{"formula": "NiAlTaO6", "sg": "P6322", "xc": "r2SCAN+U", "unit-cell volume [Å³]": 171.7, "number of formula units Z": 2}
{"formula": "hexagonal Y2O3", "sg": "P-3m1", "xc": "DFT-LDA", "unit cell volume (Z = 1) [Å³]": 64.22}
{"formula": "NbNaO3", "sg": "R3m", "xc": "r2SCAN meta-GGA", "cell volume (hexagonal axes, 15 atoms) [Å³]": 186.8}
{"formula": "Ga3Pt4MnY2", "sg": "P-4m2", "xc": "r2SCAN meta-GGA", "volume of the unit cell (Z = 1) [Å³]": 183.0}
{"formula": "IrScGe2", "sg": "Pnma", "xc": "r2SCAN meta-GGA", "unit cell volume (16 atoms) [Å³]": 267.0, "volume per atom [Å³]": 16.69}
{"formula": "Pt2Nb", "sg": "Fd-3m", "xc": "DFT-LDA", "cell volume V (24 atoms) [Å³]": 383.5}
{"formula": "ZnGeO3", "sg": "C2/m", "xc": "MACE-MPA-0 (machine-learned potential)", "cell volume V (20 atoms) [Å³]": 220.5}
{"formula": "AlFe4", "sg": "I4/m", "xc": "GGA-PBEsol", "conventional cell volume (Z = 2) [Å³]": 114.6}
{"formula": "Rh5Pt4", "sg": "I4/mmm", "xc": "r2SCAN meta-GGA", "volume of the conventional unit cell [Å³]": 261.0, "number of atoms in the cell": 18}
{"formula": "PdRhRuNb", "sg": "Pmmm", "xc": "r2SCAN meta-GGA", "unit cell volume (Z = 1) [Å³]": 58.68}
{"formula": "Cd2Zn2STe3", "sg": "Pm", "xc": "Stillinger-Weber (force field)", "cell volume [Å³]": 227.8, "number of atoms in the cell": 8}
{"formula": "Cu2O", "sg": "P4_32_12", "xc": "r2SCAN+rVV10", "cell volume V (Z = 4) [Å³]": 149.3}